Calculated properties

With HSE06, we obtain for the N-Be pair (N_O–Be_Ga) in monoclinic Ga2O3 (remark: Be_Ga–N_O(+2) has rearranged away from the named sites; the host may rearrange around Be_Ga–N_O(+2); Be_Ga–N_O(+1) is lower with its parts further apart) a transition level above valence band (+2/+1) of 1.61 eV and a transition level below conduction band (+2/+1) of 2.57 eV. Calculations on Y on Ba's site in Ba2Si [Pnma] (site 4c at 0.15 0.25 0.58) with HSE06 (remark: further charges may be stable) yield a transition level above valence band (+1/0) of 0.30 eV and a transition level below conduction band (+1/0) of 0.00 eV. With r2SCAN+rVV10 with HSE06 band edges, we obtain for Sn substituting for Sb (Sn_Sb) in RbS2Sb [P-1] (2i position, fractional coordinates 0.28, 0.99, 0.59) a transition level above valence band (0/-1) of 1.25 eV and a transition level below conduction band (0/-1) of 1.44 eV. With DD-RSH-CAM, we obtain for Li substituting for Cd (Li_Cd) in wurtzite CdSe (remark: further charges may be stable) a transition level above valence band (+1/-1) of 0.43 eV and a transition level below conduction band (+1/-1) of 1.68 eV. With HSE06, we obtain for Mn substituting for Sc (Mn_Sc) in AgBaScSe3 [P21/m] a transition level above valence band (0/-1) of 0.02 eV and a transition level below conduction band (0/-1) of 1.39 eV. Calculations on the O self-interstitial (O_i) in monoclinic Al2O4Sr with HSE06 yield a transition level above valence band (+1/0) of 0.49 eV, a transition level below conduction band (+1/0) of 5.46 eV, a transition level above valence band (0/-1) of 2.92 eV, a transition level below conduction band (0/-1) of 3.03 eV, a transition level above valence band (-1/-2) of 2.93 eV and a transition level below conduction band (-1/-2) of 3.02 eV. With r2SCAN with HSE06 band edges, we obtain for a F-on-O antisite (F_O) in Ba2F4O3W [Cc] (Wyckoff site 4a, x = 0.06, y = 0.41, z = 0.18) a transition level above valence band (+1/0) of 3.88 eV and a transition level above valence band (0/-1) of 4.98 eV. With HSE06, we obtain for Co on In's site in wolframite-type InVO4 [P2/c] (remark: further charges may be stable) a transition level above valence band (0/-1) of 1.45 eV and a transition level below conduction band (0/-1) of 1.58 eV. Calculations on a Bi-on-Y antisite (Bi_Y) in BiO3Y [R3c] with r2SCAN with HSE06 band edges (remark: further charges may be stable) yield a transition level above valence band (+2/0) of 1.36 eV and a transition level below conduction band (+2/0) of 2.95 eV. With HSE06, we obtain for the O vacancy (V_O) in AuBiO3 [Pnma] (Wyckoff 8d, x = 0.12, y = 0.55, z = 0.69) (remark: further charges may be stable) a transition level above valence band (+1/0) of 0.87 eV and a transition level below conduction band (+1/0) of 1.15 eV. With PBE0, we obtain for the N-S pair (N_i–S_O) in monoclinic HfO2 [P21/c] (remark: S_O–N_i(+8) may not be converged; S_O–N_i(+6) may not be converged; S_O–N_i can rearrange into a lower defect; a level of S_O–N_i may be missing) a transition level above valence band (+8/+6) of 0.95 eV. Calculations on the Ti-C pair (Ti_Si–C_Si) in β-N4Si3 [P63/m] with r²SCAN (remark: some electrons of C_Si–Ti_Si(-4) may be the host's own; C_Si–Ti_Si(-4) may not be converged) yield a transition level above valence band (-3/-4) of 4.60 eV. With r2SCAN with HSE06 band edges, we obtain for interstitial S in KBi2CuS4 [Cmc21] (remark: further charges may be stable) a transition level above valence band (0/-2) of 1.28 eV and a transition level below conduction band (0/-2) of 0.22 eV. Calculations on Ni substituting for Cu (Ni_Cu) in BiCuO2 [P21/m] with r2SCAN+rVV10 with HSE06 band edges yield a transition level above valence band (+1/0) of 0.92 eV, a transition level below conduction band (+1/0) of 0.91 eV, a transition level above valence band (0/-1) of 1.74 eV and a transition level below conduction band (0/-1) of 0.09 eV. Calculations on the Li self-interstitial (Li_i) in LiSe2Tb [R-3m] with HSE06 (remark: 4f levels left out) yield a transition level above valence band (+1/0) of 2.29 eV and a transition level below conduction band (+1/0) of 0.02 eV. Calculations on F substituting for O (F_O) in CaO6P2 [Cc] (Wyckoff site 4a, x = 0.16, y = 0.22, z = 0.65) with DD-RSH-CAM yield a transition level above valence band (+1/-1) of 6.58 eV and a transition level below conduction band (+1/-1) of 3.92 eV.